DFT results

| formula | symmetry | method | ρ [g cm⁻³] | energy above the lowest-energy combination of other phases [meV atom⁻¹] | E_coh per atom [eV atom⁻¹] | density of states at the Fermi energy [per eV per atom] |
|---|---|---|---|---|---|---|
| AgReHf₂ | Fm-3m, no. 225 | DFT (r2SCAN) | 14.76 | 60 | 5.98 | 0.61 |